Calculations on UNi2Al3 in P6/mmm with r²SCAN yield an occupation n_3p per Al atom of 2.3 and a normalized first moment of the occupied Al 3p projected density of states about EF of -3.44 eV.
With r²SCAN, we obtain for GaAu4Mn in P-1, no. 2 a magnetization M of 0.0 μ_B/atom.
With r²SCAN, we obtain for In4Ag2Y3 in C2/m, no. 12 a bulk elastic modulus of 69 GPa.
Calculations on Li4OBrCl in P4/nmm, no. 129 with r²SCAN yield a magnetization M of 0.0 μ_B/atom.
Calculations on a native O interstitial (O_{i}) in Ca5SrO6 in C2/m, no. 12 (Δμ at the growth limit of lowest defect ΔHf) with r2SCAN with HSE06 band edges yield a defect formation energy at the valence band maximum (q = 0) of 1.99 eV, a defect formation energy at the valence band maximum (q = -1) of 5.37 eV and a defect formation energy at the valence band maximum (q = -2) of 8.45 eV.
Calculations on IrMo2O6 in P-3m1, no. 164 (7.5 GPa) with r²SCAN (remark: not the ground state) yield an electronic DOS in a window of about ±0.2 eV centered on the Fermi energy of 0.168 states/eV per atom, a spin polarization ratio near the Fermi energy of -13.97 % and a highest spin magnetic moment among all atomic sites of 1.388 Bohr magnetons.
Calculations on BiZn2ScO6 in R3, no. 146 with r2SCAN+D3(BJ)-ATM yield a formation enthalpy of -2.0 eV per atom.
Calculations on Co substituting for Pt in PtAu3 in P-6m2 (1 in 9) with r²SCAN yield an a-axis length of 2.831 Å, a cell length c of 9.736 Å and a relative change in volume per atom of -0.226 %.
With r2SCAN+U+rVV10 shifted to the HSE06 gap, we obtain for Cr2LiRb3Br9 in P-3m1, no. 164 a refractive index in the long-wavelength limit of 2.91, an ε∞ of 8.49, a n at 589 nm of 1.99, a birefringence Δn at long wavelengths of 1.562, a birefringence Δn at 589 nm of 1.177 and a direct optical absorption onset E_onset at 1 μm⁻¹ of 0.47 eV.
When unstrained MgAl2O4 (spinel, Fd-3m) is measured, the density is 3.55 g/cm³ (specific gravity of mineral). With HSE, we obtain for magnesium aluminate spinel ((110) in-plane biaxial strain of -1.5%) a crystallographic density Dx of 3.659 g cm⁻³, an avg. NN distance rNN of 1.901 Å, a shortest bond length from Al to its first coordination sphere of 1.895 Å, a first-shell Al bond distance (max.) of 1.914 Å and an out-of-plane strain ε⊥ for the (110) orientation of 0.974 %.
Calculations on a neutral C interstitial in ZrNb2N3 in R32 (48-atom cell, from the pure elements) with AM05 (remark: doubtful: it includes the strain energy of another functional's geometry) yield an energy of formation of 4.4 eV.
With r²SCAN, we obtain for PtCo2 in Cmcm, no. 63 a formation enthalpy of -0.1 eV per atom.
With r2SCAN with HSE06 band edges, we obtain for C on the O site (CO) in monoclinic yttrium oxide in C2/m, no. 12 (Wyck. 2a, frac. coords. 0 0 0) an unpaired-spin count for q = +4 of 0.00, an unpaired-spin count for q = +3 of 1, an unpaired-spin count for q = +2 of 0.00, an unpaired-spin count for q = 0 of 2, an unpaired-spin count for q = -1 of 1 and an unpaired-spin count for q = -2 of 0.00.
Calculations on HgPb3Te4 in P4/mmm, no. 123 (8 GPa) with DFT-LDA (remark: doubtful: the average over energy may be far from the value at the Fermi level itself, and can even change the other way) yield an electronic DOS in a window of about ±0.2 eV centered on the Fermi energy of 0.253 states/eV per atom.
With r²SCAN, we obtain for In2CaSiO6 in Cc, no. 9 ((001) in-plane biaxial strain of -3.6%) a first-shell O bond distance (max.) of 2.486 Å and an out-of-plane strain ε⊥ for the (001) orientation of 2.786 %.
With r2SCAN+U, we obtain for VTiO3 in R-3, no. 148 (300 K) a κ_lat of 16 W/m-K, a phonon thermal conductivity of the isotopically pure crystal of 16 W/m-K, a lattice thermal conductivity of a polycrystal with 100 nm grains of 9.1 W/m-K, a phononic thermal diffusivity of 5.3 mm²/s, a volumetric heat capacity at constant volume of 2.98 MJ/(m³ K) and an anharmonic linewidth/frequency (heat-capacity-weighted, %) of 1.3.
Calculations on Rh5FeHf6 in Cmmm, no. 65 with r²SCAN yield an electronic density of states at the Fermi level N(EF) of 0.69 per eV per atom.
Calculations on the (01-15) AlScBr6 surface in R3, no. 146 with r2SCAN+rVV10 yield an E_surf of 0.2 J m⁻².
Calculations on Al3PtRh2Hf3 in P-62m, no. 189 with SevenNet-0 (machine-learned potential) (remark: doubtful: it relaxed to a cell whose proportions differ from the given one's by over 8%) yield a bulk elastic modulus of 159 GPa.
With HSE, we obtain for ZrCoKS3 in P21/m, no. 11 a theoretical Eg of 1.0 eV.
With r2SCAN+U, we obtain for NiNd2O4 in Cmce, no. 64 an average Bader charge of Nd of 2.16 e, an average Bader charge of Ni of 1.26 e and an average Bader charge of O of -1.39 e.
With r²SCAN, we obtain for IrY3C4 in C2/m, no. 12 a dNN(C–C) of 1.34 Å, a NN Ir–C separation of 1.95 Å and a NN Y–C separation of 2.38 Å.
Calculations on LuW on amorphous SiO2 with r²SCAN (remark: a learned potential made the glass) yield an effective workfunction Φ_eff of 3.336 eV, a vacuum work function of the separated metal slab of 2.931 eV and a work of separation W_sep without relaxation of 2.953 J m⁻².
Calculations on K on the Ba site (K_{Ba}) in V2MgAg2BaO8 in P-3, no. 147 with r2SCAN with HSE06 band edges (remark: further charges may be stable) yield an unpaired-spin count for q = 0 of 1 and an unpaired-spin count for q = -1 of 0.00.